r²SCAN with HSE06 band edges gives a S-on-Se antisite in ordered ZnSe$_{0.25}$S$_{0.75}$ in R3m (in the growth that favours it most) a formation energy (E$_{F}$ = E$_{g}$/2) of -0.09 eV.